r2SCAN+rVV10 gives wurtzite HgTe a cell volume (Z = 2) of 139.1 Å³ and a volume per atom of 34.78 Å³.

PET-OMAD-S (machine-learned potential) gives Sc8C2N2SeS3 (C2/m, no. 12) a cell volume of 466.2 Å³, a number of formula units Z of 2 and a volume per atom of 14.57 Å³.

DFT-PBEsol gives Nb2WZn (P4/mmm) a cell volume (4 atoms) of 64.47 Å³.

DFT-PBEsol predicts that SnPbTi2O6 (I4mm) has a cell volume (20 atoms) of 258.8 Å³.